Q: What does r2SCAN give for NiPtIr2 in Cmcm, orthorhombic?
A: The energy relative to the I-4m2 structure is 92.25 meV/atom.